Computed values

DFT-r2SCAN run on Ni3BAs in C2/m, monoclinic finished: reflectivity at 450 nm = 49 %, reflectivity at 550 nm = 55 %, reflectivity at 633 nm = 57 %, reflectivity at 650 nm = 57 %
DFT-r2SCAN run on La2NiPt in Amm2 finished: reflectivity at 450 nm = 47 %, reflectivity at 550 nm = 52 %, reflectivity at 633 nm = 56 %, reflectivity at 650 nm = 56 %